DFT results

crystal, symmetry, method, net magnetic moment [μB per formula unit]
SrCuSi, "P6₃/mmc, No. 194", PBEsol, 0.00
Ba₃WInP₄, "P-1, No. 2", r2SCAN, 0.00